DFT results

1. RuCu48Sn15 in No. 42: DFT-r2SCAN (remark: the magnetic order is undecided) maximum atomic magnetic moment μ_max 1.03 Bohr magnetons, μ0M 0.02 T, spin polarization ratio at the Fermi energy (absolute value) 8 %, ferromagnetic stabilization energy relative to the lowest competing magnetic order 1 meV per magnetic atom